## BaSnS3 in C2/m
r2SCAN results
onset energy of strong light absorption (abs. coeff. 10/μm): 3.037 eV
reflectivity R(λ = 589 nm): 18.81 %
refractive index at 589 nm: 2.532
extinction coefficient k at 589 nm: 0.000
refractive index at 193 nm: 2.364
extinction coefficient k at 193 nm: 1.666

## Ba2Sc2O5 in Pbam, at p = 8 GPa
PBEsol results
onset energy of strong light absorption (abs. coeff. 10/μm): 4.399 eV
reflectivity R(λ = 589 nm): 15.28 %
refractive index at 589 nm: 2.284
extinction coefficient k at 589 nm: 0.000
refractive index at 193 nm: 2.339
extinction coefficient k at 193 nm: 1.227

## Bi2AlS4I in C2/m, -2% biaxial strain in the (001) plane
HSE06 results
onset energy of strong light absorption (abs. coeff. 10/μm): 3.021 eV
reflectivity R(λ = 589 nm): 28.22 %
refractive index at 589 nm: 3.266
extinction coefficient k at 589 nm: 0.056
refractive index at 193 nm: 1.352
extinction coefficient k at 193 nm: 1.785

## Ag3CuS2 in I41/a
r2SCAN results
onset energy of strong light absorption (abs. coeff. 10/μm): 2.082 eV
reflectivity R(λ = 589 nm): 34.57 %
refractive index at 589 nm: 3.780
refractive index at 193 nm: 1.744
extinction coefficient k at 193 nm: 1.702

## K2Au2TiSe4 in C222
r2SCAN results
onset energy of strong light absorption (abs. coeff. 10/μm): 1.974 eV
reflectivity R(λ = 589 nm): 31.45 %
refractive index at 589 nm: 3.375
extinction coefficient k at 589 nm: 0.743
refractive index at 193 nm: 2.055
extinction coefficient k at 193 nm: 1.273

## CuNCO in Pm
r²SCAN50 results
onset energy of strong light absorption (abs. coeff. 10/μm): 5.628 eV
reflectivity R(λ = 589 nm): 12.74 %
refractive index at 589 nm: 2.110
extinction coefficient k at 589 nm: 0.000
refractive index at 193 nm: 3.068
extinction coefficient k at 193 nm: 0.623

## zinc telluride in P42/mnm
HSE06 results
onset energy of strong light absorption (abs. coeff. 10/μm): 3.380 eV
reflectivity R(λ = 589 nm): 22.62 %
refractive index at 589 nm: 2.814
extinction coefficient k at 589 nm: 0.002
refractive index at 193 nm: 2.176
extinction coefficient k at 193 nm: 2.262
experiment: ZnTe (cubic (-43m), F-43m): refractive index = 2.91 (at 700 nm)

## Al3B3N3SbP2 in P31m, -0.75% (0001) biaxial strain
HSE06 results
onset energy of strong light absorption (abs. coeff. 10/μm): 3.354 eV
reflectivity R(λ = 589 nm): 22.77 %
refractive index at 589 nm: 2.825
extinction coefficient k at 589 nm: 0.053
refractive index at 193 nm: 2.471
extinction coefficient k at 193 nm: 1.651

## titanite-type CaGe2O5 in C2/c, at 8 GPa
r2SCAN results
onset energy of strong light absorption (abs. coeff. 10/μm): 5.409 eV
reflectivity R(λ = 589 nm): 9.626 %
refractive index at 589 nm: 1.900
extinction coefficient k at 589 nm: 0.000
refractive index at 193 nm: 2.233
extinction coefficient k at 193 nm: 0.317

## Al2SbAs in Cmmm, SL with (m, n) = (1, 1)
sX-LDA results
onset energy of strong light absorption (abs. coeff. 10/μm): 2.689 eV
reflectivity R(λ = 589 nm): 31.35 %
refractive index at 589 nm: 3.543
extinction coefficient k at 589 nm: 0.076
refractive index at 193 nm: 1.113
extinction coefficient k at 193 nm: 2.556

## 4H-tin disulfide in P63mc, at p = 8 GPa
r²SCAN+rVV10 results
onset energy of strong light absorption (abs. coeff. 10/μm): 2.515 eV
reflectivity R(λ = 589 nm): 29.95 %
refractive index at 589 nm: 3.417
extinction coefficient k at 589 nm: 0.064
refractive index at 193 nm: 2.730
extinction coefficient k at 193 nm: 2.803
experiment: SnS2 (P-3m1) at ambient pressure: refractive index = 2.16 (along c)

## YZnAsO in P4/nmm
r2SCAN results
onset energy of strong light absorption (abs. coeff. 10/μm): 2.696 eV
reflectivity R(λ = 589 nm): 31.20 %
refractive index at 589 nm: 3.531
extinction coefficient k at 589 nm: 0.010
refractive index at 193 nm: 1.228
extinction coefficient k at 193 nm: 1.889

## YLuH2O2S2 in Pm, +1.2% (001) biaxial strain
r2SCAN results
onset energy of strong light absorption (abs. coeff. 10/μm): 4.030 eV
reflectivity R(λ = 589 nm): 15.40 %
refractive index at 589 nm: 2.292
extinction coefficient k at 589 nm: 0.000
refractive index at 193 nm: 2.229
extinction coefficient k at 193 nm: 1.285

## MoS2 in P-6m2, at 2 GPa
DSH results
onset energy of strong light absorption (abs. coeff. 10/μm): 2.310 eV
reflectivity R(λ = 589 nm): 38.52 %
refractive index at 589 nm: 4.270
extinction coefficient k at 589 nm: 0.096
refractive index at 193 nm: 2.182
extinction coefficient k at 193 nm: 2.780
experiment: MoS2 (hexagonal, P63/mmc) at ambient pressure: refractive index = 4.7 (at 589 nm, single value for anisotropic crystal)

## C2H3AgClN in P21/m
DD-PBE0 results
onset energy of strong light absorption (abs. coeff. 10/μm): 5.998 eV
reflectivity R(λ = 589 nm): 7.310 %
refractive index at 589 nm: 1.741
extinction coefficient k at 589 nm: 0.000
refractive index at 193 nm: 2.097
extinction coefficient k at 193 nm: 0.406

## krypton in Im-3m
HSE06+D3 results
onset energy of strong light absorption (abs. coeff. 10/μm): 9.199 eV
reflectivity R(λ = 589 nm): 2.248 %
refractive index at 589 nm: 1.353
extinction coefficient k at 589 nm: 0.000
refractive index at 193 nm: 1.430
extinction coefficient k at 193 nm: 0.000
experiment: Kr (solid, Fm-3m): refractive index = 1.346 (at 546.1 nm, solid at the triple point)